Calculated properties

Q: What does r²SCAN+rVV10 give for RbAgTe [Pmma, no. 51]?
A: The Vzz(Rb) is 3.65 ×10²¹ V/m², the Rb-site field-gradient asymmetry parameter is 0.21, the absolute value of the nuclear quadrupole coupling constant of rubidium is 11.8 MHz, the highest nuclear quadrupole resonance frequency of rubidium is 5.93 MHz, the Vzz(Ag) is -18.7 ×10²¹ V/m² and the Ag-site field-gradient asymmetry parameter is 0.18.

Q: What does DFT-r2SCAN give for W₃Mo₂Cr [Cmmm, no. 65]?
A: The ħω_p is 5.49 eV, the RMS Fermi velocity is 5.78 ×10⁵ m/s, the ρλ is 10.3 ×10⁻¹⁶ Ω m², the smallest intraband plasma frequency is 5.29 eV, the highest plasma frequency ωp in any direction is 5.66 eV and the resistivity × MFP along the best axis is 9.75 ×10⁻¹⁶ Ω m².